1. MgB₂SiO₆ in R3̄: r²SCAN density 3.455 g/cm³, mean distance to the nearest neighbour 1.493 Å, lattice constant a 4.487 Å, lattice constant c 14.06 Å, mean distance from the Mg site to its 6 nearest neighbours 2.116 Å